Simulation summary

La8P3NS3 in R-3m, No. 166 | PET-OMat-S (machine-learned potential) | unit cell volume (hexagonal axes) 1226 Å³ | number of formula units Z 3 | volume per atom 27.25 Å³
ordered Cs2Rb0.5K0.5Bi in P-62m, No. 189 | HSE | cell volume V 1330 Å³ | number of atoms in the cell 24
Sr2InPaO6 in I4/m | GGA-PBE | unit cell volume (Z = 2) 308.2 Å³
SrPdGa3 in Cmcm, No. 63 | r²SCAN | unit-cell volume 403.0 Å³ | number of atoms in the cell 20
RhAl in P63/mmc | PW91 | conventional cell volume 57.40 Å³ | number of formula units Z 2
ruthenium ditelluride in Pa-3, No. 205 | r2SCAN+rVV10 | unit-cell volume 264.2 Å³ | number of atoms in the cell 12
SrZr2O5 in Cmmm | r²SCAN | volume of the conventional unit cell (Z = 10) 1138 Å³
CsOsNbO6 in Imma, No. 74 | r²SCAN | unit cell volume 553.7 Å³ | number of atoms in the cell 36
MnNiS2O8 in P-3m1, No. 164 | HSE12s | cell volume V (12 atoms) 137.7 Å³
La6Ac2O10NF in P2/m | r²SCAN | conventional cell volume 343.0 Å³ | number of formula units Z 1
InGa3Al2N6 in P3m1, No. 156 | PET-OMAD-S (machine-learned potential) | conventional cell volume (Z = 1) 140.8 Å³
Sr7Ca3 in C2/m, No. 12 | r²SCAN | volume of the unit cell 1036 Å³ | number of formula units Z 2
hafnium germanate in R-3m, No. 166 | revTPSS | unit cell volume (hexagonal axes, Z = 3) 180.5 Å³
Ca4GeTe5 in R-3m, No. 166 | r2SCAN+rVV10 | cell volume (hexagonal axes) 928.2 Å³ | number of formula units Z 3
BaSrLa4O8 in Pmc2_1, No. 26 | HSE | unit cell volume 486.1 Å³ | number of formula units Z 2
SrZrN2 in R-3m, No. 166 | r²SCAN | volume of the unit cell (hexagonal axes, 12 atoms) 174.8 Å³ | volume per atom 14.57 Å³
K8Sc9Zr18O18N18 in P3m1, No. 156 | r²SCAN | conventional cell volume (71 atoms) 929.4 Å³ | volume per atom 13.09 Å³
Sn4As3 in R-3m, No. 166 | r2SCAN+rVV10 | volume of the conventional unit cell (hexagonal axes, 21 atoms) 523.5 Å³
PtBiSb in R3, No. 146 | PET-MAD-S 1.6 (machine-learned potential) | unit cell volume (hexagonal axes) 879.0 Å³ | number of atoms in the cell 36
NiZnSn2 in P-3m1, No. 164 | GGA-PBEsol | unit cell volume (4 atoms) 74.75 Å³ | volume per atom 18.69 Å³
Al6P2As3Sb in Cm, No. 8 | PET-OMat-S+D3(BJ) (machine-learned potential) | unit cell volume (24 atoms) 547.6 Å³
LaZn4Ag2 in I4/mmm, No. 139 | vdW-DF-C09 | unit cell volume (Z = 2) 240.7 Å³
beta-indium monoselenide | PBE+D3(BJ) | cell volume 236.1 Å³ | number of formula units Z 4
Ti2S3Te in P3m1 | r2SCAN+rVV10 | volume of the conventional unit cell (6 atoms) 129.8 Å³
Ge6As2P6Se3 in P31m, No. 157 | r2SCAN+D4 | cell volume 401.2 Å³ | number of atoms in the cell 17
tetragonal cesium strontium chloride | r2SCAN+rVV10 | conventional cell volume (10 atoms) 346.2 Å³ | volume per atom 34.62 Å³
Cu3Ta7O19 in P6_3/m, No. 176 | r2SCANh | cell volume V (Z = 2) 675.1 Å³
BaSrSc4O8 in P-31m, No. 162 | rigid-ion Morse (force field) | cell volume 244.2 Å³ | number of formula units Z 1
ScSiTe3 in P-31m, No. 162 | r2SCAN+D3(BJ)+SOC | unit-cell volume 304.9 Å³ | number of atoms in the cell 10
TlLu3Sc4O12 in Pm, No. 6 | HSE | volume of the unit cell (20 atoms) 240.8 Å³
cubic tungsten carbide | BLYP | volume of the conventional unit cell 87.93 Å³ | number of formula units Z 4
SnGe5Si2 in P3m1, No. 156 | PET-OMat-S (machine-learned potential) | volume of the conventional unit cell 194.7 Å³ | number of formula units Z 1